First-principles data

With GGA-PBEsol, we obtain for Pb<sub>5</sub>S<sub>4</sub>Te (R-3m, No. 166) (remark: without LO-TO splitting) a top zone-centre optical mode of 226 cm^-1.
Calculations on K<sub>2</sub>ScInO<sub>4</sub> (P2/m, No. 10) with GGA-PBEsol (remark: without LO-TO splitting) yield a top zone-centre optical mode of 509 cm^-1.